Calculated properties

Formula & Symmetry & System & Theory & Result \\
\hline
tetragonal Ag$_2$GaInTe$_4$ & No. 121 & - & r²SCAN & lattice constant a 6.289 Å; lattice constant c 13.08 Å; density 5.848 g/cm³; mean distance to the nearest neighbour 2.708 Å \\
AtCaF & - & Lu on the Ca site (Lu$_{Ca}$) in a sheet, substituted fraction x = 1/8 & r²SCAN & lattice constant a 4.066 Å; height between the outermost atoms 5.965 Å; mean distance from the doped site to its 4 nearest neighbours 2.336 Å; change in area per atom 0.052 % \\